First-principles data

[r²SCAN+rVV10 and r²SCAN] RhSeF [P3m1] (remark: signs depend on the cell's orientation): piezoelectric stress coefficient e15 = 0.08 C m⁻², piezoelectric stress coefficient e22 = 0.13 C m⁻², piezoelectric stress coefficient e31 = -0.63 C m⁻², piezoelectric stress coefficient e33 = -0.44 C m⁻²
[r²SCAN] Al2ZnSeS3 [P1] (remark: signs depend on the cell's orientation): piezoelectric stress coefficient e21 = 0.01 C m⁻², piezoelectric stress coefficient e22 = 0.00 C m⁻², piezoelectric stress coefficient e23 = 0.01 C m⁻², piezoelectric stress coefficient e24 = -0.01 C m⁻², piezoelectric stress coefficient e25 = -0.13 C m⁻², piezoelectric stress coefficient e26 = 0.00 C m⁻²
[r²SCAN] HgMgS2 [Cm] (remark: signs depend on the cell's orientation): piezoelectric stress coefficient e11 = -0.41 C m⁻², piezoelectric stress coefficient e12 = 0.25 C m⁻², piezoelectric stress coefficient e13 = 0.27 C m⁻², piezoelectric stress coefficient e15 = -0.19 C m⁻², piezoelectric stress coefficient e24 = 0.38 C m⁻², piezoelectric stress coefficient e26 = 0.20 C m⁻²
[r²SCAN+rVV10 and r²SCAN] Bi10Ca2O17 [P1] (remark: signs depend on the cell's orientation): piezoelectric stress coefficient e11 = 1.04 C m⁻², piezoelectric stress coefficient e12 = 0.65 C m⁻², piezoelectric stress coefficient e13 = 0.05 C m⁻², piezoelectric stress coefficient e14 = -0.11 C m⁻², piezoelectric stress coefficient e15 = -0.04 C m⁻², piezoelectric stress coefficient e16 = 0.53 C m⁻²